r2SCAN+rVV10, harmonic, at constant volume predicts that In4Te5 (P-3m1) has a lattice specific heat at 298 K in the harmonic approximation (r2SCAN) of 220.5 J/(mol K). r2SCAN, harmonic, at constant volume gives La3ThSi8 (P6/mmm) a lattice specific heat at 298 K in the harmonic approximation (r2SCAN) of 274 J/(mol K). r2SCAN, harmonic, at constant volume predicts that PbNiPrH2 (P63/mmc) has a lattice specific heat at 298 K in the harmonic approximation (r2SCAN) of 88.5 J/(mol K). r2SCAN+rVV10, harmonic, at constant volume predicts that Nb4Pt4In3Ga (P-43m) has a lattice specific heat at 298 K in the harmonic approximation (r2SCAN) of 283 J/(mol K). r2SCAN, harmonic, at constant volume gives ZnAgMg4 (I422) a lattice specific heat at 298 K in the harmonic approximation (r2SCAN) of 141.6 J/(mol K). r2SCAN, harmonic, at constant volume predicts that Hf3Si2 (P4/mbm) has a lattice specific heat at 298 K in the harmonic approximation (r2SCAN) of 113.0 J/(mol K). r2SCAN+rVV10, harmonic, at constant volume gives V7SbO20 (P4/n) a lattice specific heat at 298 K in the harmonic approximation (r2SCAN) of 504 J/(mol K). r2SCAN+rVV10, harmonic, at constant volume predicts that In2GeTe (I-42d) has a lattice specific heat at 298 K in the harmonic approximation (r2SCAN) of 96.0 J/(mol K). r2SCAN, harmonic, at constant volume predicts that SrLa2Al3O9 (P-3m1) has a lattice specific heat at 298 K in the harmonic approximation (r2SCAN) of 286 J/(mol K). r2SCAN, harmonic, at constant volume predicts that alpha-calcium hydride (CaH2) has a lattice specific heat at 298 K in the harmonic approximation (r2SCAN) of 37.8 J/(mol K). Experiment gives it a heat capacity of 41 J/(mol K) (single crystal, 298 K). r2SCAN+rVV10, harmonic, at constant volume predicts that AlB12C6N10 (Amm2) has a lattice specific heat at 298 K in the harmonic approximation (r2SCAN) of 290 J/(mol K). r2SCAN, harmonic, at constant volume predicts that Ta3Lu2N4 (I4/mmm) has a lattice specific heat at 298 K in the harmonic approximation (r2SCAN) of 181.8 J/(mol K). r2SCAN, harmonic, at constant volume predicts that TiO2 (C2/m) has a lattice specific heat at 298 K in the harmonic approximation (r2SCAN) of 54.6 J/(mol K). Experiment gives TiO2 (rutile, P42/mnm) a heat capacity of 13.16 cal/(mol K) (298 K). r2SCAN, harmonic, at constant volume predicts that double perovskite barium indium tantalate (Ba2InTaO6) has a lattice specific heat at 298 K in the harmonic approximation (r2SCAN) of 206 J/(mol K). r2SCAN+rVV10, harmonic, at constant volume gives PtK2Te2 (Cmc21) a lattice specific heat at 298 K in the harmonic approximation (r2SCAN) of 121.5 J/(mol K). r2SCAN, harmonic, at constant volume predicts that Al2Cu15La2 (R-3m) has a lattice specific heat at 298 K in the harmonic approximation (r2SCAN) of 450 J/(mol K). r2SCAN, harmonic, at constant volume predicts that Sn7Ir3 (Im-3m) has a lattice specific heat at 298 K in the harmonic approximation (r2SCAN) of 241 J/(mol K). r2SCAN, harmonic, at constant volume gives Mg4CsP3 (P4/mmm) (element: Mg) a lattice specific heat at 298 K in the harmonic approximation (r2SCAN) of 179.2 J/(mol K). r2SCAN+rVV10, harmonic, at constant volume gives Zn2CdCaSe4 (I-42m) a lattice specific heat at 298 K in the harmonic approximation (r2SCAN) of 190.4 J/(mol K). r2SCAN+rVV10, harmonic, at constant volume gives Ba2PI (R-3m) (element: Ba) a lattice specific heat at 298 K in the harmonic approximation (r2SCAN) of 97.2 J/(mol K). r2SCAN+rVV10, harmonic, at constant volume predicts that BiGa15Sb16 (I-43m) (element: Bi) has a lattice specific heat at 298 K in the harmonic approximation (r2SCAN) of 762 J/(mol K). r2SCAN+rVV10, harmonic, at constant volume gives Pd2RhTh (P4/mmm) a lattice specific heat at 298 K in the harmonic approximation (r2SCAN) of 96.8 J/(mol K). r2SCAN, harmonic, at constant volume predicts that Zn3Mg2TeS4 (I-4m2) has a lattice specific heat at 298 K in the harmonic approximation (r2SCAN) of 226 J/(mol K). r2SCAN+rVV10, harmonic, at constant volume predicts that TiCuTlS3 (Cmc21) has a lattice specific heat at 298 K in the harmonic approximation (r2SCAN) of 137.4 J/(mol K). r2SCAN, harmonic, at constant volume gives MgThSbN (P4/nmm) a lattice specific heat at 298 K in the harmonic approximation (r2SCAN) of 88.4 J/(mol K). r2SCAN, harmonic, at constant volume gives V3Ni2SiO (Fd-3m) a lattice specific heat at 298 K in the harmonic approximation (r2SCAN) of 147.7 J/(mol K). r2SCAN, harmonic, at constant volume predicts that AlW2Ti2C3 (P63/mmc) has a lattice specific heat at 298 K in the harmonic approximation (r2SCAN) of 146.4 J/(mol K). r2SCAN, harmonic, at constant volume predicts that VB3 (C2/m) has a lattice specific heat at 298 K in the harmonic approximation (r2SCAN) of 56.4 J/(mol K). r2SCAN, harmonic, at constant volume predicts that carbon dioxide (CO2) (I-42d) has a lattice specific heat at 298 K in the harmonic approximation (r2SCAN) of 32.4 J/(mol K). r2SCAN, harmonic, at constant volume predicts that Y2HfN3 (Immm) has a lattice specific heat at 298 K in the harmonic approximation (r2SCAN) of 121.2 J/(mol K). r2SCAN, harmonic, at constant volume predicts that ScTbCaO4 (Pnma) has a lattice specific heat at 298 K in the harmonic approximation (r2SCAN) of 140.0 J/(mol K). r2SCAN, harmonic, at constant volume predicts that BeAl2SiN4 (Pmn21) has a lattice specific heat at 298 K in the harmonic approximation (r2SCAN) of 111.2 J/(mol K).